{"formula": "(010)-oriented Ge5Si surface", "sg": "P2_1/m", "case": "4.0-Å-thick slab passivated with hydrogen", "xc": "DFT-r2SCAN", "E_vac − E_CBM [eV]": 2.76}
{"formula": "Hg2MgZnSe4", "sg": "I-4", "xc": "DFT-PBEsol", "formation energy [eV per atom]": -0.56}
{"formula": "Lu2PdAg", "sg": "P4/mmm", "xc": "DFT-HSE06", "remark": "without LO-TO splitting", "highest Γ-point phonon frequency [cm^-1]": 126}
{"formula": "low-temperature Cu7PS6", "xc": "HISS", "calculated electronic band gap at the HISS level [eV]": 2.34, "calculated difference between the lowest direct and fundamental band gaps (E_dir − E_g) in HISS [eV]": 0.00}
{"formula": "La2TiAu3Al4", "sg": "P-4m2", "xc": "DFT-r2SCAN", "total magnetic moment per atom [μB per atom]": 0.00}
{"formula": "Rb2VF4", "sg": "I4/mmm", "xc": "r²SCAN+U", "total magnetic moment per atom [μB per atom]": 0.00}
{"formula": "C8H8K2O8Zn", "sg": "C2/c", "xc": "r²SCAN+rVV10", "shortest H–C bond length [angstrom]": 1.09, "shortest C–O bond length [angstrom]": 1.24, "shortest Zn–O bond length [angstrom]": 1.96, "shortest K–O bond length [angstrom]": 2.65}
{"formula": "Mn3NiRh2As3", "sg": "Amm2", "xc": "DFT-r2SCAN", "Drude plasma frequency [eV]": 2.13, "root-mean-square Fermi velocity [×10⁵ m/s]": 2.48, "λ × ρ_0 [×10⁻¹⁶ Ω m²]": 28.7, "smallest intraband plasma frequency [eV]": 1.49, "maximum plasma energy ħω_p [eV]": 2.43, "ρλ product along the best axis [×10⁻¹⁶ Ω m²]": 21.6}
{"formula": "Li2Ba2ZrS5", "sg": "C2/m", "xc": "r²SCAN+D3(BJ)", "calculated band-gap energy [eV]": 1.30}
{"formula": "FeSn2 (100) [I4/mcm]/GaN (10-10) [P6_3mc] stack", "xc": "r²SCAN+rVV10", "shortest film–substrate distance [angstrom]": 1.95, "interfacial dipole shift [eV]": -0.503}
{"formula": "SrPtSi3", "sg": "I4mm", "xc": "DFT-r2SCAN", "orbital-resolved DOS at E_F for Sr 4d (eV⁻¹ per Sr atom)": 0.17, "orbital-resolved DOS at E_F for Pt 5d (eV⁻¹ per Pt atom)": 0.19, "orbital-resolved DOS at E_F for Si 3p (eV⁻¹ per Si atom)": 0.28}
{"formula": "Pt8InAl2", "sg": "C2/m", "xc": "DFT-r2SCAN", "resistivity–mean free path product along the worst axis [×10⁻¹⁶ Ω m²]": 18.7}